When BaBi2O(BO3)2 (P63/m) is calculated with Meep, on r²SCAN+rVV10 with the gap of HSE06, the flat-lens zone efficiency at λ = 532 nm is 31.9 %.